First-principles data

We ran r²SCAN+rVV10 on K2ZnZrSe4 (C2/m) and found that its total magnetic moment is 0.00 μB per formula unit.